DFT results

| Compound | Space group | Theory | Result |
|---|---|---|---|
| Au | Fm-3m | PBE | cell volume V 71.66 Å³; number of atoms in the cell 4; volume per atom 17.92 Å³ |
| tetragonal yttrium chromate(V) (YCrO4) | I41/amd, no. 141 | r2SCANh | cell volume V (24 atoms) 313.7 Å³; volume per atom 13.07 Å³ |